Computed values

| compound | symmetry | method | remark | total magnetic moment [μB/formula unit] |
|---|---|---|---|---|
| Pt2Fe3 | I4/mmm | PBE | - | 9.09 |
| 1T-Gd2CBr2 | - | PBE+D3 | the magnetic order is undecided | 14.0 |
| Sc4As3Te | P63/mmc | r2SCAN | - | 0.00 |
| double perovskite ZrMgLa2O6 | - | r2SCAN+U | - | 0.00 |
| Nb2MoTe4 | P61 | r2SCAN+rVV10 | - | 0.00 |
| Ta2WMoCo8 | P3m1 | HSE06 | another spin order may be lower | 18.78 |
| BiCeOS2 | R-3m | r2SCAN+rVV10 | - | 0.00 |
| GaNiFe2 inverse Heusler alloy | - | PBEsol+SOC | - | 4.82 |
| intermetallic PdCd4 | I4/m | r2SCAN+rVV10 | - | 0.00 |
| intermetallic RhPdPtCu | P4mm | r2SCAN | - | 1.86 |
| intermetallic Sm3RuGa3 | Cmcm | r2SCAN+rVV10 | 4f moments left out | 0.00 |
| MgCr2O4 | Fd-3m | r2SCAN+U | - | 0.00 |
| zinc hafnium oxide Zn2HfO4 | C2/m | r2SCAN | - | 0.00 |
| intermetallic WMoCo8Al2 | P3m1 | PBEsol+SOC | another spin order may be lower | 1.71 |
| FeCo3 | Cmmm | SCAN | another spin order may be lower | 8.06 |
| LiSiC2 | I-4m2 | r2SCAN | - | 0.00 |
| Lu3O4 | P21/c | r2SCAN | - | 0.00 |
| TaFeTeSe2 | Pm | r2SCAN+D3(BJ) | not the ground state | 2.95 |
| MnCu4Al5 | P4/mmm | PBEsol | another spin order may be lower | 1.05 |
| Fe2B3 | Cmcm | LDA+SOC | other calculations of this phase find no net moment | 2.18 |
| TiCO3 | P1 | r2SCAN+U+rVV10 | - | 0.00 |
| manganese arsenide MnAs | Pnma | PBEsol | - | 1.59 |
| rubidium thallium telluride RbTlTe2 | I4/mcm | r2SCAN | - | 0.00 |
| magnesium manganese oxide Mg3MnO4 | I4/mmm | PBEsol | not the ground state | 4.94 |
| TiNb2C | I4/mmm | PBE | - | 0.00 |
| TiO | P-62m | r2SCAN+rVV10 | - | 0.00 |
| yttrium zirconium oxide Y4Zr3O12 | P-1 | r2SCAN | - | 0.00 |
| thallium copper sulfide TlCu3S2 | P-3m1 | HSEsol | - | 0.00 |
| PdPt2Ni4 | C2/m | LDA | another spin order may be lower | 3.41 |
| vanadium iron lead oxide V2Fe7Pb4O17 | P1 | r2SCAN | another spin order may be lower | 5.97 |
| molybdenum platinum selenide Mo3PtSe8 | R-3 | PBEsol | another spin order may be lower | 3.66 |
| rubidium lithium vanadium fluoride Rb2LiVF6 | Fm-3m | r2SCAN+U | - | 2.0 |